a-B0.42H0.23Si0.23N0.12 (ρ = 1.703 g/cm³)
functional: r2SCAN+rVV10
remark: a learned potential made the glass
harmonic heat capacity (100 K): 0.277 J/(g K)
harmonic heat capacity (150 K): 0.469 J/(g K)
harmonic heat capacity (200 K): 0.655 J/(g K)
harmonic heat capacity (250 K): 0.826 J/(g K)
harmonic heat capacity (300 K): 0.975 J/(g K)
harmonic heat capacity (400 K): 1.20 J/(g K)

a-In9S10Sb27Se54
functional: r2SCAN+rVV10
remark: a learned potential made the glass
harmonic heat capacity (100 K): 0.207 J/(g K)
harmonic heat capacity (150 K): 0.240 J/(g K)
harmonic heat capacity (200 K): 0.256 J/(g K)
harmonic heat capacity (250 K): 0.264 J/(g K)
harmonic heat capacity (300 K): 0.269 J/(g K)
harmonic heat capacity (400 K): 0.273 J/(g K)

a-As25Ge40S35
functional: r2SCAN+rVV10
remark: a learned potential made the glass
harmonic heat capacity (100 K): 0.248 J/(g K)
harmonic heat capacity (150 K): 0.317 J/(g K)
harmonic heat capacity (200 K): 0.354 J/(g K)
harmonic heat capacity (250 K): 0.376 J/(g K)
harmonic heat capacity (300 K): 0.389 J/(g K)
harmonic heat capacity (400 K): 0.403 J/(g K)

a-Si0.82B0.18OxNy (N/(N+O) = 0.25)
functional: r2SCAN+rVV10
remark: a learned potential made the glass; the cells have voids
harmonic heat capacity (100 K): 0.231 J/(g K)
harmonic heat capacity (150 K): 0.384 J/(g K)
harmonic heat capacity (200 K): 0.519 J/(g K)
harmonic heat capacity (250 K): 0.636 J/(g K)
harmonic heat capacity (300 K): 0.737 J/(g K)
harmonic heat capacity (400 K): 0.892 J/(g K)

amorphous Ta62Si38 oxide
functional: r2SCAN+rVV10
remark: a learned potential made the glass
harmonic heat capacity (100 K): 0.146 J/(g K)
harmonic heat capacity (150 K): 0.217 J/(g K)
harmonic heat capacity (200 K): 0.274 J/(g K)
harmonic heat capacity (250 K): 0.318 J/(g K)
harmonic heat capacity (300 K): 0.354 J/(g K)
harmonic heat capacity (400 K): 0.404 J/(g K)

Fe59Mn17Mo8Ta16 metallic glass
functional: r2SCAN
remark: a learned potential made the glass; some cells are partly ordered
harmonic heat capacity (500 K): 0.306 J/(g K)
harmonic heat capacity (600 K): 0.308 J/(g K)

a-C53H19O9Si19 (ρ = 2.348 g/cm³)
functional: r2SCAN+rVV10
remark: a learned potential made the glass
harmonic heat capacity (100 K): 0.203 J/(g K)
harmonic heat capacity (150 K): 0.368 J/(g K)
harmonic heat capacity (200 K): 0.527 J/(g K)
harmonic heat capacity (250 K): 0.677 J/(g K)
harmonic heat capacity (300 K): 0.812 J/(g K)
harmonic heat capacity (400 K): 1.04 J/(g K)

B8Co84Ta4Zr4 metallic glass
functional: r2SCAN
remark: a learned potential made the glass
harmonic heat capacity (500 K): 0.391 J/(g K)
harmonic heat capacity (600 K): 0.396 J/(g K)

a-Ge40Se24Te36
functional: r2SCAN+rVV10
remark: a learned potential made the glass
harmonic heat capacity (500 K): 0.262 J/(g K)
harmonic heat capacity (600 K): 0.263 J/(g K)

amorphous Ti65Zr35 oxide
functional: r2SCAN+rVV10
remark: a learned potential made the glass
harmonic heat capacity (500 K): 0.695 J/(g K)
harmonic heat capacity (600 K): 0.721 J/(g K)

amorphous Al68Si32 oxide
functional: r2SCAN+rVV10
remark: a learned potential made the glass
harmonic heat capacity (100 K): 0.238 J/(g K)
harmonic heat capacity (150 K): 0.404 J/(g K)
harmonic heat capacity (200 K): 0.549 J/(g K)
harmonic heat capacity (250 K): 0.670 J/(g K)
harmonic heat capacity (300 K): 0.768 J/(g K)
harmonic heat capacity (400 K): 0.909 J/(g K)

amorphous Si74Mg20P6 oxide
functional: r2SCAN+rVV10
remark: a learned potential made the glass; the cells have voids
harmonic heat capacity (100 K): 0.275 J/(g K)
harmonic heat capacity (150 K): 0.432 J/(g K)
harmonic heat capacity (200 K): 0.563 J/(g K)
harmonic heat capacity (250 K): 0.670 J/(g K)
harmonic heat capacity (300 K): 0.760 J/(g K)
harmonic heat capacity (400 K): 0.895 J/(g K)

amorphous As13Ge10Te77
functional: r2SCAN+rVV10
remark: a learned potential made the glass
harmonic heat capacity (500 K): 0.214 J/(g K)
harmonic heat capacity (600 K): 0.215 J/(g K)

a-SiO2-ZrO2-B2O3 (24.9 mol% ZrO2 and 8.1 mol% B2O3, balance SiO2)
functional: r2SCAN+rVV10
remark: a learned potential made the glass; the cells have voids
harmonic heat capacity (500 K): 0.820 J/(g K)
harmonic heat capacity (600 K): 0.870 J/(g K)

a-Ta2O5-Bi2O3-La2O3-ZrO2 (14.8 mol% ZrO2, 13 mol% Bi2O3 and 11.1 mol% La2O3, balance Ta2O5)
functional: r2SCAN+rVV10
remark: a learned potential made the glass
harmonic heat capacity (500 K): 0.342 J/(g K)
harmonic heat capacity (600 K): 0.354 J/(g K)

amorphous B70Ca30 oxide
functional: r2SCAN+rVV10
remark: a learned potential made the glass
harmonic heat capacity (100 K): 0.328 J/(g K)
harmonic heat capacity (150 K): 0.488 J/(g K)
harmonic heat capacity (200 K): 0.618 J/(g K)
harmonic heat capacity (250 K): 0.729 J/(g K)
harmonic heat capacity (300 K): 0.823 J/(g K)
harmonic heat capacity (400 K): 0.971 J/(g K)

a-HfO2-ZrO2-ZnO (25 mol% ZrO2 and 8 mol% ZnO, balance HfO2)
functional: r2SCAN+rVV10
remark: a learned potential made the glass
harmonic heat capacity (500 K): 0.366 J/(g K)
harmonic heat capacity (600 K): 0.377 J/(g K)

a-SiO2-Al2O3-B2O3-MgO (20.3 mol% Al2O3, 14.4 mol% MgO and 10.5 mol% B2O3, balance SiO2)
functional: r2SCAN+rVV10
remark: a learned potential made the glass
harmonic heat capacity (100 K): 0.272 J/(g K)
harmonic heat capacity (150 K): 0.436 J/(g K)
harmonic heat capacity (200 K): 0.575 J/(g K)
harmonic heat capacity (250 K): 0.691 J/(g K)
harmonic heat capacity (300 K): 0.788 J/(g K)
harmonic heat capacity (400 K): 0.931 J/(g K)

a-B0.46H0.29C0.15N0.1 (ρ = 2.484 g/cm³)
functional: r2SCAN+rVV10
remark: a learned potential made the glass; the glass is under strong stress
harmonic heat capacity (500 K): 1.69 J/(g K)
harmonic heat capacity (600 K): 1.92 J/(g K)

amorphous Ge15Se50Te35
functional: r2SCAN+rVV10
remark: a learned potential made the glass
harmonic heat capacity (500 K): 0.258 J/(g K)
harmonic heat capacity (600 K): 0.260 J/(g K)

a-C0.56H0.44 (ρ = 2.308 g/cm³)
functional: r2SCAN+rVV10
remark: a learned potential made the glass; the glass is under strong stress
harmonic heat capacity (500 K): 1.61 J/(g K)
harmonic heat capacity (600 K): 1.89 J/(g K)

Ni73Si27 metallic glass
functional: r2SCAN
remark: a learned potential made the glass; some cells are partly ordered
harmonic heat capacity (100 K): 0.238 J/(g K)
harmonic heat capacity (150 K): 0.334 J/(g K)
harmonic heat capacity (200 K): 0.389 J/(g K)
harmonic heat capacity (250 K): 0.421 J/(g K)
harmonic heat capacity (300 K): 0.441 J/(g K)
harmonic heat capacity (400 K): 0.463 J/(g K)

a-As14Ge50Se10Te26
functional: r2SCAN+rVV10
remark: a learned potential made the glass
harmonic heat capacity (500 K): 0.279 J/(g K)
harmonic heat capacity (600 K): 0.281 J/(g K)

a-Ta2O5-TiO2 (42.5 mol% TiO2, balance Ta2O5)
functional: r2SCAN+rVV10
remark: a learned potential made the glass
harmonic heat capacity (100 K): 0.141 J/(g K)
harmonic heat capacity (150 K): 0.211 J/(g K)
harmonic heat capacity (200 K): 0.265 J/(g K)
harmonic heat capacity (250 K): 0.306 J/(g K)
harmonic heat capacity (300 K): 0.337 J/(g K)
harmonic heat capacity (400 K): 0.378 J/(g K)